Q: What does r2SCAN + SOC give for CB electrons in KPrTe2 (R-3m)?
A: The Seebeck coefficient S at T = 900 K and doping concentration 1e+18 cm⁻³ is -674 μV K⁻¹, the Seebeck coefficient S at T = 900 K and doping concentration 1e+19 cm⁻³ is -478 μV K⁻¹, the Seebeck coefficient S at T = 900 K and doping concentration 1e+20 cm⁻³ is -283 μV K⁻¹ and the Seebeck coefficient S at T = 900 K and doping concentration 1e+21 cm⁻³ is -116 μV K⁻¹.

Task: estimate the PBEsol result for Pt2RhAl (P4/mmm).
Answer: lowest zone-centre optic mode frequency (negative when imaginary) 98.71 cm-1

Task: estimate the HSE06 result for La2Ru2GeSi (P4mm) (at 2 GPa).
Answer: mean atomic volume 21.2 Å^3/atom

Task: estimate the mBEEF result for SnGe3Se4 (Pmmm).
Answer: reflectivity at 589 nm 67.33 %, optical constant n at 589 nm 5.495, optical extinction coefficient at a wavelength of 589 nm 5.010, optical constant n at 193 nm 0.726 and optical extinction coefficient at a wavelength of 193 nm 1.370

Task: estimate the HSE06 result for LiInGa2F8 (P-3).
Answer: calculated Eg (direct) 5.33 eV and calculated band gap with SOC 4.76 eV

Q: What does r²SCAN give for Ba2CrN3 (P-1) (at 600 K)?
A: The a-axis lattice thermal conductivity of a single 100 nm grain is 1.1 W/m-K, the b-axis κph within one 100 nm crystallite is 1.3 W/m-K and the lattice thermal conductivity κL of an individual 100 nm crystallite along the c axis is 1.4 W/m-K.

Q: What does r²SCAN give for Li2ZnGeS4 (Pc) (at 600 K)?
A: The lattice thermal conductivity is 3.5 W/m-K, the isotopically pure κph is 3.5 W/m-K, the phonon thermal conductivity κph in grains of size 100 nm is 2.3 W/m-K, the thermal diffusivity of the lattice is 1.8 mm²/s, the CV/V is 1.99 MJ/(m³ K) and the heat-capacity-weighted anharmonic phonon linewidth as a percentage of frequency is 3.9.

Task: estimate the DD-RSH-CAM result for an arsenic vacancy defect (Vac_As) in SrLaAsSe (R3m) (remark: further charges may be stable).
Answer: (3+/2+) level relative to the valence band maximum 0.47 eV, (3+/2+) level's depth below the conduction band minimum 0.99 eV, (2+/+) level relative to the valence band maximum 1.34 eV, (2+/+) level's depth below the conduction band minimum 0.12 eV, (+/0) level relative to the valence band maximum 1.45 eV and donor ionization energy (+/0) 0.02 eV

Q: What does r2SCAN+rVV10 give for LiNp2I8 (P-1)?
A: The calculated Eg (direct) is 0.08 eV.

Q: What does HSE06 give for interstitial N in Mg3WN4 (Pmn21)?
A: The (2+/+) level relative to the valence band maximum is 0.38 eV, the (2+/+) level's depth below the conduction band minimum is 4.45 eV, the (+/0) level relative to the valence band maximum is 1.36 eV, the donor ionization energy (+/0) is 3.47 eV, the acceptor ionization energy (0/-) is 2.91 eV and the (0/-) level's depth below the conduction band minimum is 1.92 eV.

Task: estimate the r²SCAN result for AgZnAl2 (C2/m).
Answer: real part ε1 of the complex permittivity for 633 nm light -24 and Im(ε) at 633 nm 22

Task: estimate the HSE06+D3(BJ) result for SbTe2 (C2/m).
Answer: calculated direct band gap 0.575 eV